First-principles data

monoclinic CsAgAu2Se2 (space group C2/m, no. 12)
functional: r2SCAN+D3(BJ)
calculated widest gap near the Fermi level: 1.858 eV
calculated gap between filled and empty levels: 1.858 eV

calcium ferrite-type NaTi2O4
functional: r2SCAN+U
absorption of a small sphere in water (400 to 700 nm): 1.7 μm²/μm³
absorption of a small sphere in water (700 to 1350 nm): 7.3 μm²/μm³

Cu2HgSiSe2S2 (space group Fmm2), N on Se's site
functional: r2SCAN with HSE06 band edges
remark: further charges may be stable
unpaired electrons (charge 0): 1
unpaired electrons (charge -1): 0.00

orthorhombic CaMg2SeS2 (space group Immm, no. 71)
functional: DFT (PBEsol)
mean electronic relative permittivity: 5.786
long-wavelength refractive index (mean over directions): 2.405

monoclinic LaEu2TaO6 (space group C2/m, no. 12)
functional: r2SCAN meta-GGA
distance to the next valence band of its spin: 0.00 eV

Na2Co(SeO4)2·2H2O (space group P-1)
functional: r2SCAN+U
vibrational free energy (50 K): 121 meV/atom
vibrational free energy (100 K): 119 meV/atom
vibrational free energy (200 K): 110 meV/atom
vibrational free energy (298 K): 95 meV/atom
vibrational free energy (600 K): 16 meV/atom
vibrational free energy (1000 K): -136 meV/atom

thorium brannerite (ThTi2O6)
functional: r2SCAN meta-GGA
hole mass (at 2° from c): 1.1 m_e
hole mass (along b): 1.2 m_e
hole mass (at 2° from the normal to the bc plane): 3.9 m_e

Ta4Nb5Rh (space group P4/mmm)
functional: PET-MAD-S 1.6 (machine-learned potential)
bulk modulus: 139 GPa

monoclinic Ag2ScO4 (space group C2/c, no. 15)
functional: r2SCAN meta-GGA
field gradient Vzz (Sc): -1.80 ×10²¹ V/m²
field gradient's asymmetry (Sc): 0.75
quadrupole coupling size (Sc): 9.58 MHz
highest NQR line (Sc): 1.93 MHz

Ca2V(PO4)(P2O7) (space group P21/c)
functional: r2SCAN+U
mean electron mass: 47.00 electron masses

orthorhombic NdOF (space group Pnma, no. 62)
functional: r2SCAN meta-GGA
vibrational free energy (50 K): 49 meV/atom
vibrational free energy (100 K): 47 meV/atom
vibrational free energy (200 K): 34 meV/atom
vibrational free energy (298 K): 13 meV/atom
vibrational free energy (600 K): -93 meV/atom
vibrational free energy (1000 K): -291 meV/atom

hexagonal Y3IrPt2In3 (space group P-62m, no. 189)
functional: r2SCAN meta-GGA
volume: 22 Å³ per atom